DFT results

## LiCuCoF6 (Pc, No. 7)
r²SCAN+U results
calculated smallest direct gap: 1.53 eV

## HfZn2 (Fd-3m), on the lattice of HfW2
DFT-r2SCAN results
EPC constant λ: 0.813
electronic mean free path ℓ at 300 K: 1.867 nm

## K2Sr(O2)2 (P6_3/mmc, No. 194)
DFT-r2SCAN results
calculated electronic band gap: 2.46 eV

## TiRuAl2 (F-43m, No. 216)
DFT-PBEsol results
wavenumber of the lowest-lying optical phonon at the Brillouin zone centre (negative if imaginary): 188.3 1/cm

## ordered In0.5Al0.5P, (11-20) film, about 8 Å thick ({110} on the underlying cubic axes), with As for the outermost P
HSE03 results
electron affinity χ: 3.77 eV

## MgCuGa (Cmcm, No. 63)
DFT-r2SCAN results
enthalpy of formation: -0.21 eV/atom

## ZnSi4P4Br2 (Pm, No. 6)
r²SCAN+rVV10 results
ρ_calc: 3.22 g/cm^3
E_hull (compound itself excluded from the hull): 74 meV atom⁻¹
E_coh per atom: 3.80 eV/atom

## LaCuZnAs2 (P3m1, No. 156)
DD-r²SCANH with spin-orbit coupling results
DD-r2SCANH minimum direct gap minus fundamental gap: 0.56 eV

## CaAgTeF (P4/nmm)
DFT-PBEsol results
remark: without LO-TO splitting
top zone-centre optical mode: 268 1/cm

## Sc2RhAl3 (Cmcm, No. 63)
DFT-r2SCAN results
volume: 17.1 Å3/atom

## RhOCl (Pmmn), orbitals: Cl O Rh
r²SCAN+rVV10 results
layer exfoliation energy: 17.5 meV Å⁻²
monolayer VBM Cl(s) fraction: 0.0 %
relative Cl-p weight at the valence band edge of the isolated layer: 21 %
monolayer VBM O(s) fraction: 0.0 %
relative O-p weight at the valence band edge of the isolated layer: 23 %
monolayer VBM Rh(s) fraction: 0.0 %

## Li3Co2Fe2O8 (C2/m, No. 12)
DFT-r2SCAN results
ρ_calc: 4.74 g/cm^3
E_hull (compound itself excluded from the hull): 50 meV atom⁻¹
E_coh per atom: 4.78 eV/atom

## W2Mo (P-3m1, No. 164)
MACE-MPA-0 (machine-learned potential) results
wavenumber of the lowest-lying optical phonon at the Brillouin zone centre (negative if imaginary): 146.8 1/cm

## Mg2Ir (I4/mmm)
DFT-r2SCAN results
ρ_calc: 8.08 g/cm^3
E_coh per atom: 3.87 eV/atom
density of states at the Fermi level: 0.28 per eV per atom

## NpPd5Al2 (I4/mmm, No. 139)
DFT-r2SCAN results
enthalpy of formation: -0.86 eV/atom

## Na3Co4S8 (P-3m1, No. 164), no spin
DFT-r2SCAN results
volume: 16.9 Å3/atom